Calculated properties

| Crystal | Space group | Case | Functional | Remark | Result |
|---|---|---|---|---|---|
| orthorhombic Rh3Si2Y (101) | Imma | terminated by a half-occupied layer of Rh, with 2 Si beneath | r²SCAN | - | surface energy 1.91 J/m2 |
| GaAs | P42/mnm | +3.6% biaxial strain in the (001) plane | r²SCAN | - | lowest optical phonon at the zone centre (negative if imaginary) 38.88 cm⁻¹ |
| Pbcn Mo2C(010) on P42/n Ag4SiO4(110) | - | - | r2SCAN+rVV10 | - | shortest distance across 2.10 Å; interface dipole 0.334 eV |
| MoCoNi2Si5 | Imm2 | (100) surface, 3.8 Å film | DFT-LDA | doubtful: it includes the strain energy of another functional's geometry | surface energy 1.98 J/m2 |
| orthorhombic Ba3Nb16O23 | Cmmm | - | r²SCAN | - | volume 13.0 Å³/atom |
| monoclinic Pd2Pt2Sn | C2/m | - | r²SCAN | - | lattice constant a 8.824 Å; lattice constant b 4.074 Å; lattice constant c 6.202 Å; density 15.03 g/cm³; mean distance to the nearest neighbour 2.763 Å; β of the conventional cell 134.3 ° |
| α-aluminum fluoride | - | W interstitial | DD-RSH-CAM | further charges may be stable | transition level above valence band (+2/+1) 9.92 eV; transition level below conduction band (+2/+1) 5.71 eV; transition level above valence band (+1/0) 11.21 eV; transition level below conduction band (+1/0) 4.43 eV; transition level above valence band (0/-2) 12.72 eV; transition level below conduction band (0/-2) 2.92 eV |
| Ba3Ir4Ge4 | I-43m | - | r²SCAN | - | formation energy -0.61 eV/atom |
| monoclinic BrClCs4F2 | P2/m | - | r2SCAN+rVV10 | - | hole mass (along b) 1.6 m_e; hole mass (at 6° from [101]) 27 m_e |
| Zn (0001) on a LaAlO3 (10−10) substrate | - | - | r2SCAN+rVV10 | this method failed a lab check: a work of adhesion's change between two substrates | work of separation 0.72 J/m²; work of adhesion (at most twice the metal's surface energy) 0.72 J/m²; contact angle 76 degrees |
| interface of BiY0.25Sc0.75O3 with KTaO3, (001) orientation, at the in-plane lattice constant of NdScO3 | - | - | a dielectric-dependent hybrid + SOC | - | hole barrier from the first layer into the second 0.693 eV; calculated first layer's gap 3.585 eV; calculated second layer's gap 3.717 eV |
| monoclinic CdF6KRb2 | P21/c | - | r²SCAN | - | resistivity times mean free path along worst axis 56.8 ×10⁻¹⁶ Ω m²; spin polarisation of current -100 % |